DFT results

tetragonal TlLi2AsS4 [I-42m, #121]
functional: SCAN0
conventional cell volume: 357.6 Å³
number of formula units Z: 2
volume per atom: 22.35 Å³